compound, theory, remark, valence offset (film less substrate) [eV], conduction offset (film less substrate) [eV]
R-3m YOF(0001) on P-1 CaGe2O5(100), r²SCAN+rVV10 with HSE06 band edges, -, 0.755, 2.74
trigonal Te(10-10)/orthorhombic CsS(011) heterostructure, r²SCAN+rVV10 with HSE06 band edges, -, 0.201, -2.09
hexagonal K3Bi(0001)/hexagonal GaN(10-10) heterostructure, r²SCAN+rVV10 with HSE06 band edges, -, 1.28, -1.75
monoclinic YNbO4(22-1)/GaSe(0001) (P63/mmc) heterostructure, r²SCAN+rVV10 with HSE06 band edges, -, -2.60, 0.785
orthorhombic CsPbBr3(010)/tetragonal CdSnP2(100) heterostructure, r²SCAN+rVV10 with HSE06 band edges, -, -0.348, 0.120
orthorhombic K2PtS2(011)/fluorite ThO2(111) heterostructure, r²SCAN+rVV10 with HSE06 band edges, -, 2.37, -1.26
"R-3m LiCoO2(0001) on P3221 SiO2(01-11), fit 2", r²SCAN+rVV10 with HSE06 band edges, -, 2.09, -1.53
"tetragonal CdGeAs2(110)/tetragonal AlInAs2(112) [zincblende (110)] heterostructure, coincidence cell 3", r²SCAN+rVV10, not checked against measurements, 0.21, -0.80
tetragonal BaMoO4(101)/β-PbF2(111) heterostructure, r²SCAN+rVV10 with HSE06 band edges, -, 0.0870, 0.183
monoclinic Gd3BiO3(100)/tetragonal Sr2ZnN2(001) heterostructure, r²SCAN+rVV10 with HSE06 band edges, 4f levels left out, 2.10, 1.11
F-43m CuCl(100) on P-1 HfZrO4(001) [baddeleyite (001)], r²SCAN+rVV10 with HSE06 band edges, -, 2.90, -0.10
orthorhombic Ag2SeO4(011)/tetragonal PrOI(001) heterostructure, r²SCAN+rVV10 with HSE06 band edges, 4f levels left out, 0.24, -2.05
F-43m LiAlSi(100) on C2/m Ga2O3(100), r²SCAN+rVV10 with HSE06 band edges, -, 4.01, 0.303
Fddd Sc2Se3(001) on Pm-3m SrTiO3(110), r²SCAN+rVV10 with HSE06 band edges, -, 1.73, -0.35
cubic CsCl(110)/orthorhombic Sr2PdO3(001) heterostructure, r²SCAN+rVV10 with HSE06 band edges, -, -2.57, 1.99
"I-42d CuInTe2(110) on I-42d AgAlTe2(110), fit 3", r²SCAN+rVV10 with HSE06 band edges, this method missed its lab check, 0.45, -0.68